r²SCAN+rVV10 gives α-MgCl2 a conventional cell volume (hexagonal axes) of 198.1 Å³ and a number of formula units Z of 3.
TM gives CoBiS (Pmn2_1) a conventional cell volume of 107.1 Å³, a number of formula units Z of 2 and a volume per atom of 17.84 Å³.
r²SCAN+U+rVV10 gives Co(OH)3 (P2_12_12_1) a conventional cell volume of 178.1 Å³ and a number of formula units Z of 4.
HSE06+D3 gives Li3Sb (P6_3/mmc) a conventional cell volume of 141.0 Å³, a number of atoms in the cell of 8 and a volume per atom of 17.62 Å³.
r²SCAN+rVV10 gives hexagonal BN a conventional cell volume of 35.28 Å³ and a number of formula units Z of 2.
r2SCAN predicts that RhIrZnSi (F-43m) has a conventional cell volume (Z = 4) of 207.2 Å³ and a volume per atom of 12.95 Å³.
PBEsol gives BiNb2Ge2Sb (P4mm) a conventional cell volume (Z = 1) of 115.4 Å³.
r²SCAN+rVV10 gives Zn2AlPN4 (Pmn2_1) a conventional cell volume of 165.3 Å³ and a number of formula units Z of 2.